When ZrSn(PO4)2 (C2/m) is calculated with r2SCAN+SOC, the valence spin splitting is 0.00 meV, the valence spin splitting coefficient α is 0.00 eV Å, the conduction spin splitting is 0.00 meV and the conduction spin splitting coefficient α is 0.00 eV Å.